Calculated properties

Task: estimate the HSE06 result for a randomly substituted solid solution of ZrGe$_{0.65}$Si$_{0.35}$O$_{4}$ (I4$_{1}$/a).
Answer: band gap from the valence band maximum to the conduction band edge near k = (0.39, 0.39, 0.89) 6.02 eV and band gap from the valence band maximum to the conduction band edge near k = (0, 0, 0.64) 6.14 eV

Task: estimate the HSE06 result for a randomly substituted solid solution of Mg$_{0.75}$Zn$_{0.25}$SiP$_{2}$ (I$\bar{4}$2d).
Answer: band gap from the valence band maximum to the conduction band edge near k = (0.1, 0, 1) 2.37 eV

Task: estimate the HSE06 result for a randomly substituted solid solution of ZnGe(As$_{0.375}$P$_{0.625}$)$_{2}$ (I$\bar{4}$2d).
Answer: band gap from the valence band maximum to the conduction band edge near k = (0.14, 0, 1) 1.73 eV

Q: What does HSE06 give for a random alloy of Bi2Te1.867Se1.133 (R-3m)?
A: The E$_{c}$(k) − E$_{VBM}$ at zone-boundary k = (0, 0, 1.5) is 1.03 eV.

Q: What does HSE06 give for a randomly substituted solid solution of SiGe (Ge fraction 0.755) (Fd$\bar{3}$m)?
A: The L-valley energy gap measured from the VBM is 1.09 eV.

Q: What does HSE06 give for a random alloy of Cu0.75Ag0.25AlTe2 (I-42d)?
A: The band gap from the valence band maximum to the conduction band edge near k = (0.06, 0, 1) is 2.39 eV and the E$_{c}$(k) − E$_{VBM}$ at zone-boundary k = (0.5, 0.5, 0) is 2.41 eV.